compound, space group, case, theory, remark, result
Ni5Pt, "P4/mmm, tetragonal", -, r²SCAN, -, K_0 222 GPa
Li3TaO4, "C2/m, monoclinic", -, r²SCAN, -, elastic modulus c46 39.4 GPa
Ba2Ag3AuGa4, P-4m2, -, r²SCAN, -, occupation n_4s per Ga atom 1.5; Ga 4s-band center vs. E_F (occupied states) -5.99 eV; occupation n_4p per Ga atom 2.5; Ga 4p-band center vs. E_F (occupied states) -2.35 eV
TaB6, "P-3m1, trigonal", -, r²SCAN, -, atomic volume 8.2 A^3/atom
Zr3Fe, Cmcm, "Ru substituting for Fe, 1 in 6", AM05, doubtful: it includes the strain energy of another functional's geometry, substitution energy -0.36 eV
Y2NS, "P6_3/mmc, hexagonal", -, r²SCAN, -, DOS within ~0.2 eV of E_F 0.350 states/eV per atom
interface between Ca0.6Hf0.4O1.4 and InAs, -, -, r2SCAN with hybrid band edges, a learned potential made the glass; this method failed its lab check, conduction band offset (Ca0.6Hf0.4O1.4 relative to InAs) 3.398 eV; valence band offset (hole barrier) 2.322 eV
CaMg(BO3)F, "Pnma, orthorhombic", -, diffusion Monte Carlo on cohesion (with LDA's fixed nodes), -, atomisation energy per atom calculated with diffusion QMC 5.86 eV atom⁻¹